| compound | space group | functional | remark | result |
|---|---|---|---|---|
| NiCe2N3 | Immm | r²SCAN | - | unit-cell volume (12 atoms) 158.3 Å³; volume per atom 13.19 Å³ |
| Cd4Mg3ZnO8 | P1 | MACE-MPA-0 (machine-learned potential) | - | conventional cell volume 230.9 Å³; number of formula units Z 1 |
| SrTe2 | Pnma | r²SCAN+rVV10 | - | cell volume (12 atoms) 395.5 Å³ |
| Ga3PAs2 | I-4m2 | r²SCAN | - | volume of the unit cell 262.6 Å³; number of atoms in the cell 12 |
| Fe2RbCl6 | P3m1 | r²SCAN+U | - | unit cell volume (9 atoms) 259.4 Å³ |
| AlHf | P4/mmm | r²SCAN | - | cell volume V (2 atoms) 37.05 Å³ |
| fcc Zr | - | optB88-vdW | - | cell volume (4 atoms) 91.67 Å³ |
| YbP | Fm-3m | vdW-DF-cx | - | unit cell volume 170.3 Å³; number of atoms in the cell 8; volume per atom 21.29 Å³ |
| BiIn2BaSb | Pnma | r²SCAN+rVV10 | - | cell volume V (Z = 4) 679.8 Å³ |
| ScOs2Ge | Fm-3m | r²SCAN | - | unit-cell volume (Z = 4) 238.6 Å³ |
| MnRuFeAl | F-43m | optPBE-vdW | not the ground state | unit cell volume (Z = 4) 200.3 Å³ |
| Ba2PuPoO6 | C2/m | r²SCAN | - | unit cell volume 337.8 Å³; number of atoms in the cell 20; volume per atom 16.89 Å³ |
| AuCsO | Cmcm | MACE-MPA-0 (machine-learned potential) | doubtful: it relaxed to a cell whose proportions differ from the given one's by over 8% | cell volume V 402.4 Å³; number of formula units Z 4 |
| Hg5Os3Re2Ti6 | Pmmm | r²SCAN+rVV10 | - | cell volume (16 atoms) 283.8 Å³ |
| SbGaP2 | P3m1 | PET-MAD-S 1.6 (machine-learned potential) | doubtful: it relaxed to a cell whose proportions differ from the given one's by over 8% | volume of the unit cell 206.4 Å³; number of formula units Z 2 |
| HfCs4Se4 | P-43n | r²SCAN+rVV10 | - | unit cell volume (Z = 8) 3029 Å³ |
| AuSr2P | R3m | BLYP | - | conventional cell volume (hexagonal axes, 12 atoms) 402.5 Å³ |
| Bi3GaHf2 | P-4m2 | HSE | - | cell volume (Z = 1) 143.8 Å³ |
| ZnCo4Nb3 | R-3m | r²SCAN+rVV10 | - | unit cell volume (hexagonal axes, 24 atoms) 328.3 Å³ |
| Mo3ReS8 | Imm2 | rev-vdW-DF2 | - | cell volume V 431.9 Å³; number of atoms in the cell 24; volume per atom 18.00 Å³ |
| face-centered cubic Cu | - | PET-OMat-S (machine-learned potential) | - | volume of the conventional unit cell 47.13 Å³; number of atoms in the cell 4 |
| GaCuTe2 | P3m1 | r²SCAN | - | unit-cell volume 110.3 Å³; number of formula units Z 1; volume per atom 27.57 Å³ |
| Pb3Pt4Ti4Si | Pmm2 | GGA-PBEsol | - | unit-cell volume 233.2 Å³; number of formula units Z 1 |
| Sc4Hf2AlInC2 | I4/mmm | HSE | - | unit cell volume 363.0 Å³; number of formula units Z 2 |
| Al3Ni2CoRu2 | R3m | SevenNet-0 (machine-learned potential) | - | cell volume (hexagonal axes) 300.6 Å³; number of formula units Z 3 |
| Hf2BiKO6 | P4mm | GGA-PBEsol | - | conventional cell volume 141.4 Å³; number of atoms in the cell 10 |
| Ni4Fe | C2/m | GGA-PBE | - | cell volume V (Z = 2) 110.5 Å³ |
| Cu2AgCo2 | C2/m | MACE-MPA-0 (machine-learned potential) | - | unit cell volume 128.9 Å³; number of formula units Z 2 |
| Sn2Ge5C | P1 | GFN1-xTB (tight binding) | - | unit-cell volume (8 atoms) 177.6 Å³ |
| YB6 | Pm-3m | HSEsol | - | conventional cell volume (Z = 1) 67.20 Å³ |
| Al9Sc2Zr | P-3m1 | GGA-PBEsol | - | volume of the unit cell 202.6 Å³; number of formula units Z 1 |
| Hf3LiN4 | Pm-3m | r²SCAN | - | volume of the conventional unit cell (8 atoms) 88.32 Å³ |